Simulation summary

Task: estimate the r2SCAN result for LaCoGe (P4/nmm) ((100)-layered antiferromagnetic order) (remark: doubtful).
Answer: ΔE vs. the FM-initialized calculation 37.86 meV per Co atom